Ti8Bi2Sb (#12) by DFT-r2SCAN => absolute value of the nuclear quadrupole coupling constant of antimony 89.5 MHz, highest nuclear quadrupole resonance frequency of antimony 23.8 MHz
ZrFe4Zn8 (#139) by DFT-r2SCAN => ε2 at 0.5 eV excluding the intraband (Drude) term 54, ε2 at 0.75 eV excluding the intraband (Drude) term 44, ε2 at 1 eV excluding the intraband (Drude) term 36, ε2 at 1.25 eV excluding the intraband (Drude) term 30, ε2 at 1.5 eV excluding the intraband (Drude) term 28, ε2 at 2 eV excluding the intraband (Drude) term 20
Li2TaNbO6 (P4mm), electrons by HSE06 + spin-orbit coupling => S (300 K, doping 1e+18 cm⁻³) -537 uV/K, S (300 K, doping 1e+19 cm⁻³) -340 uV/K, S (300 K, doping 1e+20 cm⁻³) -156 uV/K, S (300 K, doping 1e+21 cm⁻³) -26 uV/K
TaFe2B2 (P21/m) by DFT-r2SCAN => per-atom electron population of the occupied Ta(5d) states 3.9, normalized first moment of the occupied Ta 5d projected density of states about EF -3.51 eV, per-atom electron population of the occupied Fe(3d) states 6.8, normalized first moment of the occupied Fe 3d projected density of states about EF -2.74 eV, per-atom electron population of the occupied B(2p) states 2.7, normalized first moment of the occupied B 2p projected density of states about EF -4.64 eV
Ti5Rh6Zn (#71) by DFT-r2SCAN => N(EF) 0.80 per eV per atom
Tl3AtBr2 (Immm) by r2SCAN+rVV10 => b-axis hole effective mass 0.18 m0, effective mass of holes in the a direction 0.85 m0, hole effective mass along the c axis 0.87 m0
Cu2Al2SeS3 (#5) by DFT-r2SCAN => refractive index for light polarized along the b axis 2.501
transjordanite (Ni2P), dilute As solute by DFT-r2SCAN (remark: it replaces P) => enthalpy of dissolution per solute atom at saturation 0.35 eV, change in volume on solute incorporation 4.2 Å³ per solute atom
CaPtSb (#187) by DFT-r2SCAN => EFG Vzz (Ca) -0.36 ×10²¹ V/m², EFG asymmetry parameter η at the Ca site 0.00, absolute value of the nuclear quadrupole coupling constant of calcium 0.356 MHz, highest nuclear quadrupole resonance frequency of calcium 0.076 MHz, EFG Vzz (Sb) 3.92 ×10²¹ V/m², EFG asymmetry parameter η at the Sb site 0.00
Ca2TiRh5Si2 (#127) by DFT-r2SCAN => shortest Rh–Si bond length 2.38 Å, shortest Ti–Rh bond length 2.72 Å, shortest Ca–Si bond length 2.82 Å
ScNiGa (#12) by DFT-r2SCAN => width of the photon-energy range with hyperbolic dispersion 0.00 eV, absorptive part ε2 of the interband dielectric function averaged from 800 to 2500 nm 35
TaBO4 (I41/amd), temperature: 300 by DFT-HSE06 => BTE-calculated κ_latt in the direction of easiest heat flow at 300 K (DFT-HSE06) 55.92 W/mK, isotopically pure mean κL at 300 K (HSE06, BTE) 48.66 W/mK, fraction of the scattering of heat-carrying phonons arising from four-phonon (4ph) processes in an HSE06 Boltzmann transport calculation at 300 K 2.3 %, phonon mean free path at 50% cumulative lattice thermal conductivity at 300 K (BTE, HSE06) 200.2 nm, κL along a at 300 K (HSE06, BTE) 44.77 W/mK, lattice thermal conductivity along the b axis at 300 K from the Boltzmann transport equation with HSE06 44.77 W/mK
CsNa3Hg4F12 (#204) by r2SCAN shifted to the HSE06 gap => photon energy at which the direct absorption coefficient reaches 10 μm⁻¹ 5.11 eV, α at 589 nm (direct transitions only) 0.00 per μm, ideal PCE at 0.5 μm absorber thickness (direct transitions only) 0.1 %
La2Mg6In3 (#189) by DFT-r2SCAN => absolute value of the nuclear quadrupole coupling constant of indium 130 MHz, highest nuclear quadrupole resonance frequency of indium 21.5 MHz
Mg2SnN (#194) by DFT-r2SCAN => atomic volume 16.9 Å^3/atom
Sc4In2O9 (#165) by Boltzmann equation in the hybrid HSE06 => relative coherence contribution to the lattice thermal conductivity at 300 K (BTE, HSE06) 6.38 %, ratio of κL along the most conductive direction to that along the least conductive at 300 K (Boltzmann transport, HSE06) 1.07, phonon thermal conductivity κph in the direction where it is lowest, from the Boltzmann equation with HSE06 at 300 K 9.04 W/mK, average phonon linewidth-to-frequency ratio at 300 K from the Boltzmann transport equation with HSE06 1.70 %, direction-averaged lattice thermal conductivity κ_lat at 300 K from the HSE06 phonon BTE 9.26 W/mK, isotropically averaged κph for 20 nm grains at 300 K at the HSE06 level 2.9 W/mK
MgRe2N4 (#36) by DFT-r2SCAN => atomic volume 11.1 Å^3/atom
amorphous Nb2O5-La2O3 (42 mol% La2O3, balance Nb2O5) by r2SCAN+rVV10 (remark: a learned potential made the glass) => electronic dielectric constant 4.25, static permittivity εs 23.7
BaMgSi (#129) by rev-vdW-DF2 => computed band gap 0.00 eV
ZnAlSbTe(11-20) surface (#160), ZnAlSbTe termination above ZnAlSbTe, from the bulk band edges by DFT-HSE06 => surface electron affinity 3.29 eV
La2Ni5Ga4 (Fmmm) by DFT-r2SCAN => μ0M 0.033 T, spin polarization of the density of states at the Fermi level 11 %
HfAuIn (#139) by DFT-r2SCAN => atomic volume 21.8 Å^3/atom
CoPdGa2 (#225) by DFT-r2SCAN => bulk modulus B0 147 GPa
Rb3As5O9 (#157) by r2SCAN shifted to the HSE06 gap => no(589 nm) 1.79, refractive index along the c axis at 589 nm 1.74